DFT results

Task: estimate the r2SCAN+U, at the ground state's structure result for orthorhombic Ba2SiO4 [Pnma].
Answer: estimated depth of Ce³⁺'s 5d level below the conduction band 1.12 eV